Computed values

MgNi2Ge2 (space group I4/mmm) / r²SCAN / formation energy: -0.23 eV/atom
LaPt2O4 (space group P4_2/mmc) / r²SCAN, for the best-conducting or the mean polarisation / energy of the lowest plasmon for the best-conducting or the mean polarisation: 2.00 eV
Zn4O(AsO4)2 (space group P2_1/c), silicon atom occupying an arsenic lattice site, site 4e at 0.0 0.52 0.21 / HSE (remark: further charges may be stable) / transition level above valence band (0/-1): 0.73 eV / transition level below conduction band (0/-1): 3.07 eV
ZnInGaO4 (space group R3m), Y on Zn's site, in the growth that favours it most / r²SCAN with HSE06 band edges (remark: further charges may be stable) / formation energy with Fermi level in mid gap: -0.52 eV
trirutile-type NiTa2O6 / r²SCAN+U / thermal pressure at 300 K (a): 3.6 MPa/K / thermal pressure at 300 K (b): 3.6 MPa/K / thermal pressure at 300 K (c): 5.1 MPa/K
Sr2ErPaBi4 (space group P2/m) / r²SCAN+rVV10 shifted to the HSE06 gap / refractive index at 589 nm (nearly perpendicular to the bc plane): 3.25 / refractive index at 589 nm (along b): 3.93 / refractive index at 589 nm (at 6° from c): 3.47
Cmc2_1 Si2N2O (110) grown on Fd-3m Si (110), lattice match 2 / r²SCAN+rVV10 with HSE06 band edges / valence offset (film less substrate): -2.59 eV / conduction offset (film less substrate): 2.95 eV
CaZnSi (space group P63/mmc), -2.25% biaxial strain in the (0001) plane / optPBE-vdW / volume: 20.9 Å³/atom
BaYPd2Ga2 (space group P-3m1) / r²SCAN / absorption of a small sphere in water (400 to 700 nm): 33 μm²/μm³ / absorption of a small sphere in water (700 to 1350 nm): 4.3 μm²/μm³
beta-MgMoO4, phosphorus atom occupying an oxygen lattice site (site 1 of 5), 1 in 32 / HSE / lattice constant a: 10.48 Å / lattice constant b: 9.508 Å / lattice constant c: 7.111 Å / mean distance from the doped site to its nearest neighbour: 2.242 Å / change in volume per atom: 4.954 %
SrScZn2Ga2 (space group P-3m1) / SevenNet-l3i5 (machine-learned potential) / lowest optical phonon at the zone centre (negative if imaginary): 78.94 cm⁻¹
K2PbPuCl8 (space group P2/m) / r²SCAN+U / magnetic moment: 0.33 μB/atom
Hf4ZnGaN2 (space group P-6m2), +2% uniaxial strain along [11-20] / PET-OMAD-S (machine-learned potential) / energy relative to the unstrained cell: 3.619 meV/atom / uniaxial stress, positive in tension: 3.722 GPa
LTO La2CuO4 / r²SCAN+U, by a search for non-collinear orders / net moment with spins free to turn: 0.00 μB per formula unit
HgInAlO4 (space group Imma) / HSE / calculated least direct gap: 2.08 eV
SrZnCo2F8 (space group P2/m) / r²SCAN+U / elastic constant (C11): 61.8 GPa / elastic constant (C12): 49.6 GPa / elastic constant (C13): 47.4 GPa / elastic constant (C22): 159 GPa / elastic constant (C23): 49.1 GPa / elastic constant (C33): 80.4 GPa
Ag2HgSiS4 (space group Pmn2_1) / HSE / calculated band gap: 1.70 eV
β-PbO / r²SCAN+rVV10 / shear modulus: 15 GPa / Young's modulus: 38 GPa
C14H6AgN7O3 (space group Cm) / r²SCAN+rVV10 / elastic constant (C11): 21.8 GPa / elastic constant (C12): 16.4 GPa / elastic constant (C13): 8.8 GPa / elastic constant (C22): 17.0 GPa / elastic constant (C23): 14.0 GPa / elastic constant (C33): 27.2 GPa
Zr3RuAl3Si2 (space group P-62m) / r²SCAN / elastic constant (C11): 231 GPa / elastic constant (C12): 92.3 GPa / elastic constant (C13): 101 GPa / elastic constant (C33): 246 GPa / elastic constant (C44): 105 GPa
ordered Ba0.5Sr0.5As (space group P-62m) / r²SCAN+rVV10 and r²SCAN / elastic constant (C11): 67.1 GPa / elastic constant (C12): 29.3 GPa / elastic constant (C13): 27.4 GPa / elastic constant (C33): 69.6 GPa / elastic constant (C44): 28.4 GPa
K2PbHgF6 (space group P4mm) / r²SCAN / energy above hull: 75 meV/atom / cohesive energy: 3.40 eV/atom / density: 5.00 g/cm³ / formation energy with spin-orbit coupling: -2.339 eV/atom
CaNiRhSi2 (space group I-4m2) / r²SCAN / quadrupole coupling size (Ni): 4.08 MHz / highest NQR line (Ni): 2.04 MHz / field gradient Vzz (Rh): -3.38 ×10²¹ V/m² / field gradient's asymmetry (Rh): 0.00 / field gradient Vzz (Si): -1.36 ×10²¹ V/m² / field gradient's asymmetry (Si): 0.83
Pd2SnBi (space group Pbcm) / r²SCAN / states at Fermi level with spin-orbit coupling: 0.46 per eV per atom